Computed values

Q: What does DFT (r2SCAN) give for KPbIF2 [#63]?
A: The electric field gradient (EFG) V_zz at potassium nuclei is 1.38 ×10²¹ V/m², the asymmetry parameter η of the K EFG tensor is 0.47, the magnitude of the K quadrupole coupling constant is 2.02 MHz, the highest nuclear quadrupole resonance frequency of potassium is 1.05 MHz, the electric field gradient (EFG) V_zz at lead nuclei is 5.34 ×10²¹ V/m² and the asymmetry parameter η of the Pb EFG tensor is 0.75.

Task: estimate the DFT (r2SCAN) result for La3Rh9GeB2 [#164].
Answer: electric field gradient (EFG) V_zz at germanium nuclei -1.13 ×10²¹ V/m², asymmetry parameter η of the Ge EFG tensor 0.00, magnitude of the Ge quadrupole coupling constant 5.36 MHz, highest nuclear quadrupole resonance frequency of germanium 0.894 MHz and electric field gradient (EFG) V_zz at boron nuclei 0.01 ×10²¹ V/m²

Task: estimate the r²SCAN+U+rVV10 result for RbTlCuCl5 [#15].
Answer: electric field gradient (EFG) V_zz at copper nuclei -0.63 ×10²¹ V/m², asymmetry parameter η of the Cu EFG tensor 0.38, magnitude of the Cu quadrupole coupling constant 3.36 MHz and highest nuclear quadrupole resonance frequency of copper 1.72 MHz

Q: What does r²SCAN+U give for Cs2CeFe2O6 [#166]?
A: The electric field gradient (EFG) V_zz at oxygen nuclei is -2.81 ×10²¹ V/m², the asymmetry parameter η of the O EFG tensor is 0.29, the magnitude of the O quadrupole coupling constant is 1.74 MHz and the highest nuclear quadrupole resonance frequency of oxygen is 0.513 MHz.